Calculated properties

At the DFT (r2SCAN) level, cesium heptafluoroxenate (CsXeF7) [P213] shows a C_V at 50 K of 72.0 J/(mol K), a C_V at 100 K of 113.4 J/(mol K), a C_V at 200 K of 168.3 J/(mol K), a C_V at 298 K of 193.5 J/(mol K), a C_V at 600 K of 216.0 J/(mol K) and a C_V at 1000 K of 221.4 J/(mol K).
At the DFT (r2SCAN) level, Cs2Cu3TiF12 [P21/c] shows a C_V at 50 K of 122 J/(mol K), a C_V at 100 K of 223 J/(mol K), a C_V at 200 K of 335 J/(mol K), a C_V at 298 K of 385 J/(mol K), a C_V at 600 K of 430 J/(mol K) and a C_V at 1000 K of 443 J/(mol K).
According to DFT (r2SCAN), hafnium monosulfide (HfS) [I41md] has a C_V at 50 K of 9.2 J/(mol K), a C_V at 100 K of 23.8 J/(mol K), a C_V at 200 K of 39.2 J/(mol K), a C_V at 298 K of 44.4 J/(mol K), a C_V at 600 K of 48.4 J/(mol K) and a C_V at 1000 K of 49.4 J/(mol K).
According to DFT (r2SCAN), BiRuO4 [C2/c] has a C_V at 50 K of 21.6 J/(mol K), a C_V at 100 K of 51.0 J/(mol K), a C_V at 200 K of 94.2 J/(mol K), a C_V at 298 K of 117.0 J/(mol K), a C_V at 600 K of 139.8 J/(mol K) and a C_V at 1000 K of 145.8 J/(mol K).